First-principles data

According to r2SCAN, cubic Fe4 Sn1 V1 (F$\bar{4}$3m) has an unscreened free-carrier plasma energy ħω_p of 2.31 eV, a lowest plasmon frequency of 15.67 eV, a plasmonic figure of merit −ε′/ε″ at 633 nm of 0.20, a total solar absorptance of an opaque surface of 39 %, a light transmittance τ$_{v}$ of a 10 nm layer of 19 % and an average interband ε₂ between 800 and 2500 nm of 46.
At the r2SCAN level, rhombohedral Pt1 S2 V1 (R$\bar{3}$m) shows an unscreened free-carrier plasma energy ħω_p of 3.81 eV, a lowest plasmon frequency of 22.70 eV, a plasmonic figure of merit −ε′/ε″ at 633 nm of 0.09, a total solar absorptance of an opaque surface of 43 % and an average interband ε₂ between 800 and 2500 nm of 34.
According to r2SCAN, Ca2Au4ZnAl3 (P-4m2) has an unscreened free-carrier plasma energy ħω_p of 5.38 eV, a lowest unscreened intraband plasma energy over electric-field directions of 4.47 eV, a lowest plasmon frequency of 8.39 eV, a plasmonic figure of merit −ε′/ε″ at 633 nm of 1.1, a total solar absorptance of an opaque surface of 27 % and a light transmittance τ$_{v}$ of a 10 nm layer of 31 %.
According to r2SCAN, Au3Ga2Al (Pmmn) has an unscreened free-carrier plasma energy ħω_p of 6.35 eV, a lowest unscreened intraband plasma energy over electric-field directions of 6.16 eV, a lowest plasmon frequency of 11.94 eV, a plasmonic figure of merit −ε′/ε″ at 633 nm of 0.29, a total solar absorptance of an opaque surface of 29 % and a light transmittance τ$_{v}$ of a 10 nm layer of 13 %.
At the r2SCAN level, tetragonal Fe4 Mo1 V5 (P4/mmm) shows an unscreened free-carrier plasma energy ħω_p of 4.34 eV, a lowest unscreened intraband plasma energy over electric-field directions of 3.34 eV, a lowest plasmon frequency of 15.08 eV, a total solar absorptance of an opaque surface of 40 %, a light transmittance τ$_{v}$ of a 10 nm layer of 18 % and a spectral extent of optical hyperbolicity of 0.00 eV.
According to r2SCAN, tetragonal In1 Ir4 La2 Sn3 (P$\bar{4}$m2) has an unscreened free-carrier plasma energy ħω_p of 3.67 eV, a lowest unscreened intraband plasma energy over electric-field directions of 2.83 eV, a lowest plasmon frequency of 13.78 eV, a total solar absorptance of an opaque surface of 45 %, a light transmittance τ$_{v}$ of a 10 nm layer of 27 % and a spectral extent of optical hyperbolicity of 0.00 eV.
According to r2SCAN, Mn2Si (P-62m) has an unscreened free-carrier plasma energy ħω_p of 3.29 eV, a lowest unscreened intraband plasma energy over electric-field directions of 2.71 eV, a lowest plasmon frequency of 19.56 eV, a plasmonic figure of merit −ε′/ε″ at 633 nm of 0.01, a total solar absorptance of an opaque surface of 44 % and a light transmittance τ$_{v}$ of a 10 nm layer of 24 %.
At the r2SCAN level, orthorhombic B3 Nb1 V1 (Cmcm) shows an unscreened free-carrier plasma energy ħω_p of 4.82 eV, a lowest unscreened intraband plasma energy over electric-field directions of 4.32 eV, a lowest plasmon frequency of 23.40 eV, a plasmonic figure of merit −ε′/ε″ at 633 nm of 0.09, a total solar absorptance of an opaque surface of 38 % and a light transmittance τ$_{v}$ of a 10 nm layer of 22 %.